Within r2SCAN+U, La2NiAlO6 in C2/m is found to have an electron DOS effective mass of 1.6 m0, a 300 K effective density of conduction-band states N_C of 5e+19 cm⁻³, a CB1–CB2 separation within the CBM spin channel of 4.23 eV, an energy distance to the bottom of the conduction band of opposite spin of 1.71 eV, an effective mass of a hole (m*_h) of 2.1 m0 and a hole DOS mass m_dh of 2.9 m0.

Within DFT (r2SCAN), CaCuScTe2S in Cmcm is found to have an electron DOS effective mass of 0.59 m0, a 300 K effective density of conduction-band states N_C of 1.1e+19 cm⁻³, an energy offset of the second conduction band from the first of 0.33 eV, an effective mass of a hole (m*_h) of 0.42 m0, a hole DOS mass m_dh of 0.66 m0 and an effective density of states in the valence band at 300 K of 1.3e+19 cm⁻³.

Within r2SCAN+rVV10, Ag2GeF8 in C2/m is found to have an electron DOS effective mass of 6.2 m0, a 300 K effective density of conduction-band states N_C of 3.9e+20 cm⁻³, a CB1–CB2 separation within the CBM spin channel of 0.07 eV, an effective mass of a hole (m*_h) of 2.9 m0, a hole DOS mass m_dh of 6.9 m0 and an effective density of states in the valence band at 300 K of 4.5e+20 cm⁻³.

CsRb2SbCl6 in R3 was studied in r2SCAN+rVV10, where its electron DOS effective mass equals 6.9 m0, its 300 K effective density of conduction-band states N_C equals 4.6e+20 cm⁻³, its energy offset of the second conduction band from the first equals 0.01 eV, its effective mass of a hole (m*_h) equals 6.6 m0, its hole DOS mass m_dh equals 8.7 m0 and its effective density of states in the valence band at 300 K equals 6.5e+20 cm⁻³.

AgIn2SbTe2 in I-4m2 was studied in r2SCAN+rVV10, where its electron DOS effective mass equals 0.028 m0, its 300 K effective density of conduction-band states N_C equals 1.1e+17 cm⁻³, its energy offset of the second conduction band from the first equals 1.52 eV, its effective mass of a hole (m*_h) equals 0.40 m0, its hole DOS mass m_dh equals 0.92 m0 and its effective density of states in the valence band at 300 K equals 2.2e+19 cm⁻³.

BiScMoO6 in P-31c was studied in DFT (r2SCAN), where its electron DOS effective mass equals 1.7 m0, its 300 K effective density of conduction-band states N_C equals 5.7e+19 cm⁻³, its energy offset of the second conduction band from the first equals 0.51 eV, its effective mass of a hole (m*_h) equals 0.55 m0, its hole DOS mass m_dh equals 0.54 m0 and its effective density of states in the valence band at 300 K equals 9.9e+18 cm⁻³.

Within r2SCAN+rVV10, KNaPuBr6 in P-31c is found to have an electron DOS effective mass of 14 m0, a 300 K effective density of conduction-band states N_C of 1.3e+21 cm⁻³, a CB1–CB2 separation within the CBM spin channel of 0.00 eV, an energy distance to the bottom of the conduction band of opposite spin of 1.13 eV, an effective mass of a hole (m*_h) of 5.0 m0 and a hole DOS mass m_dh of 2.8 m0.

Within r2SCAN+rVV10, Fr2PdS2 in Immm is found to have an electron DOS effective mass of 5.4 m0, a 300 K effective density of conduction-band states N_C of 3.1e+20 cm⁻³, an energy offset of the second conduction band from the first of 1.74 eV, an effective mass of a hole (m*_h) of 1.1 m0, a hole DOS mass m_dh of 1.0 m0 and an effective density of states in the valence band at 300 K of 2.7e+19 cm⁻³.

Within r2SCAN+rVV10, Tl3Re2OBr10 in I4/mmm is found to have an electron DOS effective mass of 3.0 m0, a 300 K effective density of conduction-band states N_C of 1.3e+20 cm⁻³, a CB1–CB2 separation within the CBM spin channel of 0.66 eV, an effective mass of a hole (m*_h) of 2.6 m0, a hole DOS mass m_dh of 3.4 m0 and an effective density of states in the valence band at 300 K of 1.6e+20 cm⁻³.

Li5Mn3Cr2O10 in P-1 was studied in r2SCAN+U, where its electron DOS effective mass equals 7.6 m0, its 300 K effective density of conduction-band states N_C equals 5.2e+20 cm⁻³, its CB1–CB2 separation within the CBM spin channel equals 0.33 eV, its effective mass of a hole (m*_h) equals 11 m0, its hole DOS mass m_dh equals 16 m0 and its effective density of states in the valence band at 300 K equals 1.5e+21 cm⁻³.

Within DFT (r2SCAN), Pb2Pd(SeO3)2Cl2 in P2_1/c is found to have an electron DOS effective mass of 1.8 m0, a 300 K effective density of conduction-band states N_C of 6e+19 cm⁻³, an energy offset of the second conduction band from the first of 0.10 eV, an effective mass of a hole (m*_h) of 1.9 m0, a hole DOS mass m_dh of 1.7 m0 and an effective density of states in the valence band at 300 K of 5.7e+19 cm⁻³.

Within r2SCAN+rVV10, Cs2CeSe2Cl2 in I4/mmm is found to have an electron DOS effective mass of 44 m0, a 300 K effective density of conduction-band states N_C of 7.4e+21 cm⁻³, an energy offset of the second conduction band from the first of 0.04 eV, an effective mass of a hole (m*_h) of 0.56 m0, a hole DOS mass m_dh of 1.5 m0 and an effective density of states in the valence band at 300 K of 4.5e+19 cm⁻³.

Within r2SCAN+U, K2Zn4Mn2Si4O15 in Imm2 is found to have an electron DOS effective mass of 0.45 m0, a 300 K effective density of conduction-band states N_C of 7.5e+18 cm⁻³, a CB1–CB2 separation within the CBM spin channel of 1.70 eV, an effective mass of a hole (m*_h) of 17 m0, a hole DOS mass m_dh of 17 m0 and an effective density of states in the valence band at 300 K of 1.7e+21 cm⁻³.

TlGaI4 in P2_1/c was studied in r2SCAN+rVV10, where its electron DOS effective mass equals 2.7 m0, its 300 K effective density of conduction-band states N_C equals 1.1e+20 cm⁻³, its energy offset of the second conduction band from the first equals 0.05 eV, its effective mass of a hole (m*_h) equals 2.9 m0, its hole DOS mass m_dh equals 3.9 m0 and its effective density of states in the valence band at 300 K equals 1.9e+20 cm⁻³.

Rb2SrPaTe4 in P2/m was studied in r2SCAN+rVV10, where its electron DOS effective mass equals 12 m0, its 300 K effective density of conduction-band states N_C equals 1.1e+21 cm⁻³, its CB1–CB2 separation within the CBM spin channel equals 0.06 eV, its hole DOS mass m_dh equals 17 m0, its effective density of states in the valence band at 300 K equals 1.7e+21 cm⁻³ and its ΔE to next VB (same spin) equals 0.04 eV.

Within DFT (r2SCAN), SrCoHf2N4 in Cmcm is found to have an electron DOS effective mass of 1.7 m0, a 300 K effective density of conduction-band states N_C of 5.6e+19 cm⁻³, a CB1–CB2 separation within the CBM spin channel of 0.00 eV, an effective mass of a hole (m*_h) of 2.8 m0, a hole DOS mass m_dh of 4.9 m0 and an effective density of states in the valence band at 300 K of 2.7e+20 cm⁻³.

C12H9F3N2Si in P-1 was studied in r2SCAN+rVV10, where its electron DOS effective mass equals 5.1 m0, its 300 K effective density of conduction-band states N_C equals 2.9e+20 cm⁻³, its energy offset of the second conduction band from the first equals 0.38 eV, its effective mass of a hole (m*_h) equals 1.8 m0, its hole DOS mass m_dh equals 3.0 m0 and its effective density of states in the valence band at 300 K equals 1.3e+20 cm⁻³.

Within DFT (r2SCAN), K4La3PuO8 in R-3m is found to have an electron DOS effective mass of 6.9 m0, a 300 K effective density of conduction-band states N_C of 4.6e+20 cm⁻³, a CB1–CB2 separation within the CBM spin channel of 0.16 eV, an energy distance to the bottom of the conduction band of opposite spin of 0.29 eV, a hole DOS mass m_dh of 9.6 m0 and an effective density of states in the valence band at 300 K of 7.5e+20 cm⁻³.

Within r2SCAN+rVV10, C7H8N2OS in P2_1/c is found to have an electron DOS effective mass of 7.6 m0, a 300 K effective density of conduction-band states N_C of 5.3e+20 cm⁻³, an energy offset of the second conduction band from the first of 0.00 eV, an effective mass of a hole (m*_h) of 20 m0, a hole DOS mass m_dh of 13 m0 and an effective density of states in the valence band at 300 K of 1.1e+21 cm⁻³.

Within r2SCAN+rVV10, GdBiO2I2 in P4mm is found to have an electron DOS effective mass of 0.29 m0, a 300 K effective density of conduction-band states N_C of 3.9e+18 cm⁻³, a CB1–CB2 separation within the CBM spin channel of 1.01 eV, an effective mass of a hole (m*_h) of 0.72 m0, a hole DOS mass m_dh of 3.4 m0 and an effective density of states in the valence band at 300 K of 1.6e+20 cm⁻³.

Within DFT (r2SCAN), Rb2Pb2O3 in I2_13 is found to have an electron DOS effective mass of 2.6 m0, a 300 K effective density of conduction-band states N_C of 1.1e+20 cm⁻³, an energy offset of the second conduction band from the first of 0.00 eV, an effective mass of a hole (m*_h) of 0.40 m0, a hole DOS mass m_dh of 0.38 m0 and an effective density of states in the valence band at 300 K of 5.9e+18 cm⁻³.

Within DFT (r2SCAN), PbCdO3 in R-3 is found to have an electron DOS effective mass of 0.12 m0, a 300 K effective density of conduction-band states N_C of 1.1e+18 cm⁻³, an energy offset of the second conduction band from the first of 3.55 eV, an effective mass of a hole (m*_h) of 3.2 m0, a hole DOS mass m_dh of 9.7 m0 and an effective density of states in the valence band at 300 K of 7.6e+20 cm⁻³.

Nd(NO3)(SO4)·3H2O in P21/m was studied in r2SCAN+rVV10, where its electron DOS effective mass equals 6.9 m0, its 300 K effective density of conduction-band states N_C equals 4.6e+20 cm⁻³, its energy offset of the second conduction band from the first equals 0.14 eV, its effective mass of a hole (m*_h) equals 8.5 m0, its hole DOS mass m_dh equals 10 m0 and its effective density of states in the valence band at 300 K equals 8.2e+20 cm⁻³.

C8H6ClF3N2O4 in P-1 was studied in r2SCAN+rVV10, where its electron DOS effective mass equals 7.7 m0, its 300 K effective density of conduction-band states N_C equals 5.3e+20 cm⁻³, its energy offset of the second conduction band from the first equals 0.03 eV, its effective mass of a hole (m*_h) equals 8.7 m0, its hole DOS mass m_dh equals 8.6 m0 and its effective density of states in the valence band at 300 K equals 6.3e+20 cm⁻³.